Q: What does DFT-r2SCAN give for Ca2Ga2S5 (Pbca)?
A: The unit cell volume is 1579 Å³ and the number of formula units Z is 8.